DFT results

C17H11NO [P-1, no. 2]
functional: r²SCAN+rVV10
effective electron mass at 17° to the b* axis: 2.4 mₑ
effective mass m_n* for electrons 20° away from the a axis: 3.0 mₑ
effective mass of electrons at an angle of 14° to the normal of the ab plane: 5.7 mₑ

potassium fluorotitanate [P6_3mc, no. 186]
functional: r²SCAN
electron effective mass in the ab plane: 36 mₑ

YAuOTe [Cmme, no. 67]
functional: r²SCAN
effective mass of electrons along the crystallographic a axis: 0.36 mₑ
electron mass parallel to the c-axis: 0.68 mₑ
electron effective mass along the b axis: 1.6 mₑ

PtN2Se2 [C2/m, no. 12]
functional: r²SCAN+rVV10
effective mass of electrons along the crystallographic a axis: 0.43 mₑ
electron effective mass along the b axis: 0.45 mₑ
out-of-plane (⊥ ab) electron effective mass m*: 7.3 mₑ